Simulation summary

formula; space group; functional; result
PtAgCuAl; #47; GGA-PBEsol; "cell volume V 56.73 Å³; number of atoms in the cell 4"
Fe(H2PO4)2·2H2O; P21/c; r²SCAN+U+rVV10; unit-cell volume (42 atoms) 375.1 Å³